First-principles data

| formula | symmetry | functional | unit cell volume (9 atoms) [Å³] |
|---|---|---|---|
| Cu2Pt5Co2 | No. 164 | r²SCAN | 123.6 |